First-principles data

Compound & System & Functional & Remark & Result \\
\hline
Pnma IrSi(101) on F-43m ScPtSb(110) & - & r2SCAN+rVV10 with HSE06 band edges & this method failed a lab check: a barrier's change between two metals on one substrate & barrier height ΦBn 0.863 eV; barrier height ΦBp -0.0857 eV \\
IrO2(110) [P42/mnm] deposited on Ag2SiS3(001) [P21/c] & - & r2SCAN+rVV10 with HSE06 band edges & this method failed a lab check: a barrier's change between two metals on one substrate & barrier height ΦBn 1.96 eV; barrier height ΦBp 0.55 eV \\
MoNi4/InAlAs2(110) Schottky contact & - & r2SCAN with HSE06 band edges & this method failed its lab check & barrier height ΦBn 0.50 eV; barrier height ΦBp 0.86 eV \\
MoSi2(101) [I4/mmm] deposited on As2Se3(010) [P21/c], fit 2 & - & r2SCAN+rVV10 with HSE06 band edges & this method failed a lab check: a barrier's change between two metals on one substrate & barrier height ΦBn 1.13 eV; barrier height ΦBp 0.831 eV \\
MoNi4/CdZnTe2(001) Schottky contact & - & r2SCAN with HSE06 band edges & this method failed its lab check & barrier height ΦBn 0.97 eV; barrier height ΦBp 0.51 eV \\
F in an interstitial site at the interface between PtSi(110) and the Si(111) substrate & 1.3×10¹⁴ per cm² & HSE06 hybrid DFT & another sort of site lies lower; a nearly equal site gives another shift; an idealized interface; the same calculation in r2SCAN failed its lab check & Schottky barrier height for electrons, φBn 0.59 eV; Schottky barrier height for holes 0.56 eV \\
Co(10-10) [P63/mmc] deposited on Lu2Si2O7(110) [C2/m] & - & r2SCAN+rVV10 with HSE06 band edges & this method failed a lab check: a barrier's change between two metals on one substrate & barrier height ΦBn 2.23 eV; barrier height ΦBp 4.49 eV \\
Ta0.6Ti0.4O1.67N0.42/GaN interface & - & r2SCAN with hybrid band edges & a learned potential made the glass; this method failed a lab check: barrier for electrons & conduction band discontinuity ΔEc (positive if higher in Ta0.6Ti0.4O1.67N0.42) 0.686 eV \\